Calculated properties

[PET-MAD-S 1.6+D3(BJ) (machine-learned potential)] SbSeS [No. 8]: conventional cell volume = 319.8 Å³, number of atoms in the cell = 12, volume per atom = 26.65 Å³
[DFT-r2SCAN] scandium(III) selenide [No. 70]: conventional cell volume = 1941 Å³, number of atoms in the cell = 80
[optB88-vdW] cesium lithium sulfate [No. 62]: conventional cell volume = 449.4 Å³, number of atoms in the cell = 28, volume per atom = 16.05 Å³
[r²SCAN+U+rVV10] C₄H₆FeO₆ [No. 19]: conventional cell volume (Z = 4) = 617.4 Å³, volume per atom = 9.080 Å³
[DFT-PBE] CdZrBi₂ [No. 166]: conventional cell volume (hexagonal axes, 12 atoms) = 356.8 Å³, volume per atom = 29.73 Å³
[r²SCAN+D3(BJ)] C4H12Al2B12Cl12 [P21/c]: conventional cell volume = 1281 Å³, number of atoms in the cell = 84
[r²SCAN+rVV10] Cs8K8AgPb15Cl48 [P1]: conventional cell volume = 2603 Å³, number of formula units Z = 1
[DFT-r2SCAN] CsRbAuSb [P21/m]: conventional cell volume (8 atoms) = 322.6 Å³, volume per atom = 40.32 Å³